First-principles data

GeH2Cl2 (Cmc21)
functional: HSE06 hybrid DFT
calculated least direct gap: 6.13 eV

CsTaF6 (Fm-3m)
functional: HSE06 hybrid DFT
calculated least direct gap: 8.86 eV
density: 2.94 g/cm³

KLa3P2S2 (R-3m)
functional: HSE06 hybrid DFT
calculated least direct gap: 1.47 eV

CaGeF6 (R-3)
functional: r2SCAN meta-GGA
calculated least direct gap: 7.52 eV